{"formula": "Sn2SrSb2As4", "sg": "P-3m1, no. 164", "xc": "r²SCAN", "rigidity modulus [GPa]": 32, "elastic modulus [GPa]": 75}
{"formula": "NiS3O9", "sg": "Cc, no. 9", "xc": "r2SCAN+U", "electron effective mass [m₀]": 7.10}
{"formula": "Zr2AgAl", "sg": "I4/mmm", "case": "(100) surface, 4.3 Å film", "xc": "mBEEF", "vacuum work function [eV]": 3.68}
{"formula": "PbTcF6 (lead technetium fluoride)", "sg": "C2/m, no. 12", "xc": "r²SCAN", "Bader volume averaged over Pb sites [Å^3]": 22.9, "Bader volume averaged over Tc sites [Å^3]": 10.6, "Bader volume averaged over F sites [Å^3]": 16.7}
{"formula": "Ba3Sc2S6", "sg": "I4/mmm", "xc": "r2SCAN+rVV10", "m* of holes parallel to the (001) plane [m₀]": 0.44}
{"formula": "intermetallic Zr2CuIn3", "sg": "Cm, no. 8", "xc": "r²SCAN", "absorption cross section per particle volume (C_abs/V) for a small sphere immersed in water, 400 to 700 nm [μm²/μm³]": 12, "absorption cross section per particle volume (C_abs/V) for a small sphere immersed in water, 700 to 1350 nm [μm²/μm³]": 5.3}
{"formula": "intermetallic TiPd8Zn2", "sg": "Immm, no. 71", "xc": "r²SCAN", "V/N [A^3/atom]": 15.0}
{"formula": "intermetallic ZrPd3In2", "sg": "P-3m1, no. 164", "xc": "r²SCAN", "interband imaginary permittivity ε″ at 3 eV": 13, "interband imaginary permittivity ε″ at 5 eV": 9.6}